According to GW (G₀W₀@r2SCAN), ruarsite (RuAsS) has a calculated bandgap of 1.33 eV. In the lab, RuAsS (P21/c) shows an optical gap of 1.2 eV (arsenopyrite type, 298 K, approximate, diffuse reflectance).
According to r²SCAN, neutral V_Mg in cubic Ce₆Mg₂₃As (space group Fm3̄m) (site 4a at 0 0 0, Mg-rich) has a formation energy before relaxation of 1.17 eV and a net moment change of -0.2 μB.